SevenNet-0 (machine-learned potential) run on B1 Ga1 N1 P1 (P3m1) finished: unit cell volume = 49.46 Å³, number of atoms in the cell = 4, volume per atom = 12.37 Å³
r2SCAN run on MgNiZn (Imma) finished: unit cell volume (12 atoms) = 169.8 Å³, volume per atom = 14.15 Å³
PET-OMat-S (machine-learned potential) run on yttrium aluminum silicide (YAl₂Si₂) (P3̄m1) finished: unit cell volume (5 atoms) = 100.7 Å³
PBEsol run on As1 S5 Sc4 Y2 (P1) finished: unit cell volume (Z = 1) = 224.5 Å³